First-principles data

When HfZrSi₂C₄ (P3m1, no. 156) (biaxial ε_∥ = +4.5%, (0001) plane) is calculated with r2SCAN meta-GGA, the cell volume per atom is 14 Å³ per atom.
We ran r2SCAN meta-GGA on GdZn₃N₃ (P6₃/mmc, no. 194) and found that its electron band mass is 0.17 mₑ.
When Cu₃Au₄ (C2/m, no. 12) is calculated with r2SCAN meta-GGA, the density of states at the Fermi energy including spin-orbit interaction is 0.29 per eV per atom.
We ran r2SCAN meta-GGA on CaCoNiSi₂ (I-4m2, no. 119) and found that its ΔE_f is -0.6 eV atom⁻¹.
We ran r2SCAN+rVV10 on the (110) surface of Ca5RhPd4 (P4/mmm) (9.9 Å film) and found that its N(E) within ~0.2 eV of E_F is 0.369 states/eV per atom.
When NbMo₂CrN₄ (P3m1, no. 156) (P3m1-ordered, unlike-pair fraction 9%) is calculated with PBEsol+DMFT, the max. long-lived d moment (PM state) is 1.725 μ_B and the maximum equal-time d-shell moment is 2.403 μ_B.
We ran GGA-PBEsol on a slab cut parallel to the (10-10) plane of ScInTe₂ (ca. 11 Å thick, in the ordered crystal's own setting, outermost In sites occupied by Ag) and found that its ⟨d_NN⟩ is 2.825 Å, its separation of the outermost nuclei along the surface normal is 10.02 Å and its distance from a substituted site to the nearest host atom in the film is 2.743 Å.
We ran r2SCAN meta-GGA on Mg₂Cu₃PtZn₆ (Imm2, no. 44) and found that its ΔE_f is -0.2 eV atom⁻¹.
When LiWRu₂ (Fm-3m, no. 225) is calculated with r2SCAN+DMFT at 600 K with a fixed double counting, the magnetic-ion share of the DMFT DOS at the gap edge where that share is smaller (0 if gapless or if a wide band sets the gap) is 0.00 %.
We ran r2SCAN meta-GGA on LaAu₃Zn₉ (C2/m, no. 12) and found that its imaginary dielectric function ε_2 (interband only) at 0.5 eV is 170, its imaginary dielectric function ε_2 (interband only) at 0.75 eV is 80, its imaginary dielectric function ε_2 (interband only) at 1 eV is 42, its imaginary dielectric function ε_2 (interband only) at 1.25 eV is 33, its imaginary dielectric function ε_2 (interband only) at 1.5 eV is 25 and its imaginary dielectric function ε_2 (interband only) at 2 eV is 17.
We ran r2SCAN+U on CuNiCoO4 (Imma) and found that its nearest-neighbour bond length d(Co–O) is 1.90 Å, its nearest-neighbour bond length d(Cu–O) is 1.92 Å and its nearest-neighbour bond length d(Ni–O) is 1.95 Å.
When Mg₂SeTe (I-42d, no. 122) is calculated with GW (G0W0@r2SCAN), the calculated bandgap energy is 4.0 eV.
We ran r2SCAN meta-GGA on Ac₂TiN₃H (Immm, no. 71) and found that its electron effective mass along b is 0.15 mₑ, its electron effective mass along a is 0.83 mₑ and its conduction-band effective mass along c is 9.5 mₑ.
We ran r2SCAN meta-GGA on Ca₂PtCu₃Ge₄ (P-4m2, no. 115) and found that its bare intraband plasma frequency ħω_p is 5.62 eV, its minimum unscreened plasma energy over polarizations is 4.13 eV, its lowest-energy plasmon is 15.05 eV, its plasmonic figure of merit −ε′/ε″ at 633 nm is 1.2, its opaque-surface solar absorptance α_sol is 32 % and its daylight transmittance of a 10 nm film is 44 %.
We ran r2SCAN+D4 on PbF₂ (Fm-3m, no. 225) and found that its ΔE_f is -2.6 eV atom⁻¹. In experiments on it, the formation enthalpy is -675.99 kJ/mol (β, 298.15 K).
When the (11-1) surface of Ba3Si2As4 (C2/c) (ending in Ba over As, from the bulk band edges) is calculated with HSE06 hybrid DFT, the conduction band minimum below the vacuum level is 1.3 eV.
When MgRhSb (F-43m, no. 216) is calculated with mBEEF, the cell volume per atom is 19 Å³ per atom.
We ran r2SCAN meta-GGA on LaCoNi₂ (R3m, no. 160) and found that its nearest-neighbour bond length d(Co–Ni) is 2.36 Å, its first-neighbor distance r(Ni–Ni) is 2.39 Å and its nearest-neighbour bond length d(La–Co) is 2.69 Å.
When a Se-on-In antisite defect in In₂Se₃ (Imm2, no. 44) is calculated with r2SCAN+rVV10 with HSE06 band edges, the zero-phonon energy for electron capture at a centre of charge 0 is 0.66 eV, the Franck–Condon relaxation energy on electron trapping by the 0 charge state is 0.43 eV, the mean energy of the phonons coupled to electron capture by a center of charge 0 is 19 meV, the Huang–Rhys factor (lower bound) for electron capture in the 0 charge state is 22.2 and the configuration-coordinate crossing-point barrier for electron capture by the 0 charge state is 0.03 eV.
We ran r2SCAN meta-GGA on Ti₄InAlN₂ (P-6m2, no. 187) and found that its bulk modulus is 160 GPa.
When CsRbS (R-3m, no. 166) is calculated with PET-OMAD-S (machine-learned potential), the minimum optical phonon frequency ω_min at the Γ point (imaginary modes negative) is 40.09 cm^-1, the average lattice thermal conductivity at room temperature is 1.215 W m-1 K-1, the basal-plane (⊥ c) lattice thermal conductivity at room temperature is 1.222 W m-1 K-1, the lattice thermal conductivity in the c direction at room temperature is 1.202 W m-1 K-1 and the directionally averaged lattice thermal conductivity at room temperature without isotope scattering is 1.216 W m-1 K-1.
When NiGa₃ (Pnma, no. 62) is calculated with r2SCAN meta-GGA, the bulk resistivity times mean free path along the axis where the product is largest is 14.8 ×10⁻¹⁶ Ω m².
When C₁₈H₁₈SiSn (P-1, no. 2) is calculated with r2SCAN+rVV10, the formation energy relative to the convex hull is 226 meV atom⁻¹, the cohesive energy E_c is 4.92 eV atom⁻¹, the ρ is 1.56 g/cm3 and the energy of formation including the spin-orbit interaction is 0.057 eV atom⁻¹.
We ran HSE06 + SOC on electrons in the conduction band of LaTe₂ (Pma2, no. 28) and found that its highest power factor normalised by the relaxation time at room temperature is 11 ×10¹⁰ W/(m K² s), its highest power factor normalised by the relaxation time at 600 K is 28 ×10¹⁰ W/(m K² s) and its highest power factor normalised by the relaxation time at 900 K is 41 ×10¹⁰ W/(m K² s).